We ran r2SCAN on the TaS2–6H-SiC(0001) interface and found that its interfacial energy σ is 1.47 J m-2.